{"formula": "KNdCdCl6", "sg": "P-31c", "xc": "r²SCAN+rVV10", "remark": "4f levels left out", "energy above hull [meV/atom]": 69, "density [g/cm³]": 3.07}